We ran DFT-r2SCAN on BeGeN₄₀Si₂₉ (space group P1) and found that its cell volume V (Z = 1) is 731.3 Å³.
We ran DFT-HSE06 on Ir₂PdZn₃ (space group Cmmm) and found that its cell volume V is 164.5 Å³ and its number of atoms in the cell is 12.
When Al₄As₃P (space group I4̄2m) is calculated with GFN1-xTB (tight binding), the cell volume V is 344.8 Å³ and the number of atoms in the cell is 16.
When NaCm2F9 (space group Cc) is calculated with DFT-r2SCAN, the cell volume V (48 atoms) is 653.3 Å³ and the volume per atom is 13.61 Å³.
We ran r2SCAN0 on KOs2O6 (space group Fd-3m) and found that its cell volume V (Z = 8) is 1010 Å³ and its volume per atom is 14.03 Å³.
We ran DFT-r2SCAN on Fe₇Ga₃ (space group C2/m) and found that its cell volume V (Z = 2) is 246.1 Å³.
We ran MACE-MPA-0 (machine-learned potential) on Sc4RhPt2Ga (space group R-3m) and found that its cell volume V (hexagonal axes) is 429.4 Å³ and its number of formula units Z is 3.
We ran r2SCAN+rVV10 on HNaSe (space group R3m) and found that its cell volume V (hexagonal axes) is 169.6 Å³ and its number of atoms in the cell is 9.
When Au₂HgS₃SeSi (space group Cm) is calculated with PET-OMat-S (machine-learned potential) (remark: doubtful: it relaxed to a cell whose proportions differ from the given one's by over 8%), the cell volume V is 415.0 Å³, the number of atoms in the cell is 16 and the volume per atom is 25.94 Å³.
We ran DFT-r2SCAN on AgCuS₂SiTe₂Zn (space group C2) and found that its cell volume V is 376.4 Å³, its number of formula units Z is 2 and its volume per atom is 23.52 Å³.
When Ba₂Fe₃O₆Te (space group I4/mmm) is calculated with DFT-r2SCAN, the cell volume V is 1014 Å³, the number of formula units Z is 4 and the volume per atom is 21.12 Å³.
When FeAs2 (space group Pnnm) is calculated with DFT-r2SCAN, the cell volume V (6 atoms) is 91.32 Å³.